Computed values

At the HSE06 hybrid DFT level, La2ZnTiO6 [P21/c] shows a cell volume (Z = 2) of 246.6 Å³.
According to r2SCAN meta-GGA, Gd2C [P-3m1] has a cell volume V of 70.95 Å³ and a number of formula units Z of 1.
At the r2SCAN meta-GGA level, Sc5As4Te [Immm] shows a cell volume (Z = 2) of 429.4 Å³ and a volume per atom of 21.47 Å³.
According to r2SCAN+rVV10, RbH [Pm-3m] has a cell volume (Z = 1) of 44.04 Å³.